Calculated properties

DFT-PBE gives Ga₂Al₃P₃As₂ (Cm, monoclinic) a cell volume of 438.4 Å³ and a number of formula units Z of 2.
EAM (force field) predicts that Pt2NiCu2Al5 (Cm) (remark: doubtful: it relaxed to a cell whose proportions differ from the given one's by over 8%) has a volume of the unit cell (Z = 2) of 304.8 Å³.
DFT-r2SCAN gives LuScFe₄ (F-43m, cubic) a unit cell volume (Z = 4) of 362.9 Å³.
DFT-r2SCAN gives Ba₃Lu₄O₉ (R3, rhombohedral) a volume of the unit cell (hexagonal axes, 48 atoms) of 775.1 Å³.